Computed values

K2Cu2Te5 (space group Cmcm, #63) | r2SCAN+rVV10, with independent particles | extinction coefficient k of the film at 248 nm: 1.75 | index of refraction of the film at 248 nm: 2.36